Calculated properties

We ran r2SCAN+rVV10 on YOBr on CdPSe3 and found that its binding energy E$_{b}$ is 11.0 meV Å⁻², its interlayer separation is 3.57 Å and its dipole-induced potential step at the interface is -0.0441 eV.
We ran r2SCAN+rVV10 on Mo$_{0.5}$W$_{0.5}$Te$_{2}$/HfS$_{2}$ bilayer (remark: unreliable, as it has next to no gap) and found that its binding energy E$_{b}$ is 15.8 meV Å⁻², its interlayer separation is 3.60 Å and its dipole-induced potential step at the interface is -0.161 eV.
We ran r2SCAN+rVV10 on WSTe/Mo$_{0.25}$W$_{0.75}$S$_{2}$ bilayer and found that its binding energy E$_{b}$ is 18.2 meV Å⁻², its interlayer separation is 3.71 Å and its dipole-induced potential step at the interface is -0.102 eV.
When MoS$_{2}$/Mo$_{0.25}$W$_{0.75}$S$_{2}$ bilayer is calculated with r2SCAN+rVV10, the binding energy E$_{b}$ is 17.82 meV Å⁻², the interlayer separation is 3.383 Å and the dipole-induced potential step at the interface is 0.006 eV.